Calculations on TaVMoRu (space group #99) with r2SCAN meta-GGA yield a volume of the unit cell (Z = 1) of 60.20 Å³.
With AM05, we obtain for CsHS (space group P21/m) a volume of the unit cell (Z = 2) of 189.4 Å³.
Calculations on CaHfSb2 (space group #166) with GGA-PBEsol yield a volume of the unit cell (hexagonal axes) of 322.4 Å³ and a number of formula units Z of 3.
With GGA-PBE, we obtain for Ca3GeAs (space group Pm-3m) a volume of the unit cell (5 atoms) of 166.7 Å³ and a volume per atom of 33.34 Å³.